Within r2SCAN+rVV10, cubic AgSbSe2 (space group Fd-3m) is found to have a unit cell volume of 1501 Å³ and a number of formula units Z of 16.
orthorhombic tantalum niobium phosphide (TaNbP2) (space group Imm2) was studied in DFT (PBE), where its unit cell volume equals 127.7 Å³ and its number of formula units Z equals 2.